Computed values

BN (Fmm2), -1% biaxial strain in the (010) plane / rev-vdW-DF2 / total energy per atom referenced to zero strain: 6.279 meV/atom / average of the two in-plane principal stresses (tension taken as positive): -11.24 GPa
tetragonal ScInN2 (P4/mmm, no. 123), under +1.8% shear between [001] and [110] / DFT-LDA / total energy per atom referenced to zero strain: 1.574 meV/atom / stress in shear: 2.396 GPa
monoclinic Y2Sc3O7 (C2/m, no. 12) / DFT (PBE) / volumetric mass density: 4.88 g cm⁻³ / crystal binding energy relative to isolated atoms: 6.98 eV/atom / Fermi-level density of states: 0.11 per eV per atom
ilmenite cadmium metastannate / PET-OMat-S (machine-learned potential) / volume per atom: 13.6 Å³ per atom
CsCl-type ruthenium monosilicide / DFT (PBEsol) / formation energy from the elements: -0.72 eV/atom [experimental value: RuSi (phase not stated): formation enthalpy = -84.5 kJ/mol (298 K)]
cubic platinum (Pt) (Fm-3m, no. 225) / WC / density of states within about 0.2 eV of the Fermi energy: 1.801 states/eV per atom / average Fermi velocity: 4.281 10⁵ m/s / direction-averaged Drude plasma frequency: 8.761 eV / direction-averaged ρλ: 3.491 10⁻¹⁶ Ω m² [experimental value: plasma energy = 5.15 eV (fcc, optical)]
Mg4Cd2In2Te (P-3m1) / r2SCAN meta-GGA / hyperbolic window width ΔE: 0.00 eV / chroma C*: 1 / CIELAB lightness: 93 / a*: -1 / CIELAB b*: 1 / smallest eigenvalue of the plasma frequency tensor: 3.24 eV
tetragonal Ga3AlP4 (P-4m2, no. 115) / DFT (PBEsol) / G_Hill: 51.18 GPa / polycrystalline Young's modulus (Hill): 128.0 GPa / single-crystal elastic constant C11: 163.1 GPa / single-crystal elastic constant C12: 31.63 GPa / single-crystal elastic constant C13: 61.63 GPa
tetragonal MgSnP2 (I-42d, no. 122) / DD-RSH-CAM with spin-orbit coupling / computed VBM–CBM gap: 2.28 eV
orthorhombic MoGeSi (Cmcm, no. 63) / r2SCAN meta-GGA / net magnetization: 0.00 μ_B/atom
B2 LuAu (Pm-3m), -1.5% biaxial strain in the (001) plane / r2SCAN meta-GGA / in-plane ρλ product: 11.41 10⁻¹⁶ Ω m² / product of resistivity and electron mean free path along the c direction: 10.34 10⁻¹⁶ Ω m² / average of the two in-plane principal stresses (tension taken as positive): -2.071 GPa
Ho2TeS2 (Immm) / r²SCAN+rVV10 / formation energy from the elements: -2.16 eV/atom